Compound & Space group & System & Functional & Remark & Result \\
\hline
NiCo4VS8 & #160 & - & r2SCAN & - & average vibrational frequency of the nickel atoms 211 cm-1; average vibrational frequency of the cobalt atoms 230 cm-1; average vibrational frequency of the vanadium atoms 281 cm-1; average vibrational frequency of the sulfur atoms 309 cm-1 \\
SrCu5Au7 & #44 & - & r2SCAN & - & intensity reflection coefficient at 450 nm 52 %; intensity reflection coefficient at 550 nm 60 %; intensity reflection coefficient at 633 nm 69 %; intensity reflection coefficient at 650 nm 70 % \\
NaIn3S5 & #55 & - & r2SCAN & - & V_zz(Na) -0.61 ×10²¹ V/m²; η_Q(Na) 0.56; magnitude of e²qQ/h at the Na site 1.54 MHz; maximum sodium nuclear quadrupole resonance (NQR) frequency 0.810 MHz \\
KPb(CO3)2 & #15 & - & r2SCAN & - & orbital-resolved DOS at E_F for Pb 6s (eV⁻¹ per Pb atom) 0.61; orbital-resolved DOS at E_F for Pb 6p (eV⁻¹ per Pb atom) 0.026; orbital-resolved DOS at E_F for C 2p (eV⁻¹ per C atom) 0.015; orbital-resolved DOS at E_F for O 2p (eV⁻¹ per O atom) 0.26 \\
V4Cr3Co & #47 & - & r2SCAN & - & real part of the dielectric function at 633 nm 11; ε_2 at 633 nm 27 \\
Y4Rh7Sn6 & Im-3m & - & PBEsol + spin-orbit coupling & - & energy below which phonons contribute half of the electrical resistivity at 77 K 12 meV \\
ZrOs/diamond (001) interface & - & - & r2SCAN & - & interfacial energy 3.17 J/m^2 \\
Rb2CaCl2I2 & I4/mmm & - & HSE06+BSE & - & index of refraction at 589 nm (excitons included) 1.923 \\
V3PdCu & #107 & - & r2SCAN & - & a 3.017 Å; unit-cell parameter c 14.48 Å; density ρ 8.133 g/cm³; average nearest-neighbor distance ⟨d_NN⟩ 2.563 Å \\
Y5In3 & P63/mcm & - & r2SCAN & - & unscreened Drude plasma energy 1.63 eV; lowest-energy plasmon 12.45 eV; −Re(ε)/Im(ε) at a wavelength of 633 nm 0.26; fraction of incident sunlight absorbed by an opaque specimen 48 %; daylight transmittance of a 10 nm film 37 %; energy width ΔE of the hyperbolic window 0.00 eV \\
HfO2 (−111) (baddeleyite structure) with an Ir (001) overlayer & - & - & r2SCAN+rVV10 & this method failed a lab check: a work of adhesion's change between two substrates & separation work 1.58 J/m^2; effective work of adhesion min(W_sep, 2γ_metal) 1.58 J/m^2; angle of contact 124 ° \\
SrMgGe & #62 & at a temperature of 600 K & r2SCAN & - & cutoff frequency for 50% of the phonon heat transport 57 cm-1; cutoff frequency for 90% of the phonon heat transport 105 cm-1 \\
Mn8N & #139 & - & r2SCAN + spin-orbit coupling & - & magnetocrystalline anisotropy constant -0.091 MJ/m³ \\
Fe3Co4Ge & P4/mmm & (001) surface, ending in half a plane of FeGe over 2 Co & r2SCAN & - & out-of-plane displacement of outer iron atoms (positive away from the slab centre) -0.15 Å; out-of-plane displacement of outer germanium atoms (positive away from the slab centre) -0.12 Å \\
Bi5SbSe3Te6 & - & neutral Te vacancy (site 5 of 6) in a sheet, 30-atom cell & PBEsol & doubtful & IP 4.65 eV \\
Co4MnS8 & #12 & - & r2SCAN & metallic, and in good metals electrons carry most of the heat & bulk-to-shear modulus ratio 1.59; longitudinal sound velocity 5.41 km/s; speed of sound (transverse waves) 3.16 km/s; mean acoustic wave velocity 3.51 km/s; Debye temperature 418 K; glass limit of κ_lat 1.0 W/(m K) \\
BaSrTi2OSe2F2 & #107 & - & r2SCAN & - & magnitude of e²qQ/h at the Sr site 16.5 MHz; maximum strontium nuclear quadrupole resonance (NQR) frequency 2.75 MHz; V_zz(Ti) 7.40 ×10²¹ V/m²; η_Q(Ti) 0.04; magnitude of e²qQ/h at the Ti site 44.2 MHz; maximum titanium nuclear quadrupole resonance (NQR) frequency 9.46 MHz \\
Sc4AuC2P & #187 & - & r2SCAN & - & distance between the nearest scandium and carbon atoms 2.26 Å; distance between the nearest scandium and phosphorus atoms 2.64 Å; distance between the nearest scandium and gold atoms 2.94 Å \\
Zr4SnGe & P4/mcc & - & r2SCAN & - & unscreened Drude plasma energy 3.19 eV; unscreened plasma energy (minimum over polarisation directions) 2.51 eV; lowest-energy plasmon 16.52 eV; fraction of incident sunlight absorbed by an opaque specimen 46 %; daylight transmittance of a 10 nm film 26 %; energy width ΔE of the hyperbolic window 0.00 eV \\
Zr2Hf2S7Se & Cm & at 4 GPa & HSE06 & - & theoretical VBM–CBM gap 0.88 eV \\
In5PbSb3Te & P1 & - & HSE06 & - & theoretical VBM–CBM gap 0.00 eV \\
Ti3RhPt2 & P4/mmm & - & r2SCAN & - & net magnetization 0.00 μB per atom \\
PON & #24 & (011)-oriented surface, atoms: as cut & r2SCAN & - & surface ionisation energy I at the semilocal level 7.93 eV; depth of the conduction band minimum below the vacuum level in semilocal DFT 2.12 eV \\
Zr4GaC2As & P-6m2 & - & r2SCAN & - & intensity reflection coefficient at 450 nm 43 %; intensity reflection coefficient at 550 nm 44 %; intensity reflection coefficient at 633 nm 44 %; intensity reflection coefficient at 650 nm 44 % \\